When NdBrF₂ (R3̄m) is calculated with r2SCAN+rVV10, the me* (∥ ab) is 2.0 mₑ and the electron mass parallel to the c-axis is 3.7 mₑ.

We ran DFT (r2SCAN) on Ag₅Au₆Ge (Immm) and found that its number of electrons in occupied 4d states per Ag atom is 9.9, its centre of gravity of the occupied Ag 4d states with respect to the Fermi energy is -4.65 eV, its number of electrons in occupied 5d states per Au atom is 9.8, its centre of gravity of the occupied Au 5d states with respect to the Fermi energy is -4.40 eV, its number of electrons in occupied 4s states per Ge atom is 1.8 and its centre of gravity of the occupied Ge 4s states with respect to the Fermi energy is -8.17 eV.